Simulation summary

Formula  Symmetry  Functional  Ag 4d PDOS per atom integrated over occupied states  Silver 4d band centre (filled states only, Fermi level at zero) [eV]  In 5s PDOS per atom integrated over occupied states  Indium 5s band centre (filled states only, Fermi level at zero) [eV]  In 5p PDOS per atom integrated over occupied states  Cl 3p PDOS per atom integrated over occupied states
Ag5In2Cl12  C2/m  r2SCAN+rVV10  9.8  -2.64  0.8  -7.78  1.4  5.5